With r2SCAN+rVV10, we obtain for K3CeZr2Se6 [C2/m] a magnetic moment per formula unit of 0.00 μB.

With DFT-r2SCAN, we obtain for ZrMn4Ga4Al4 [I4/mmm] a total magnetic moment per formula unit of 10.36 μB.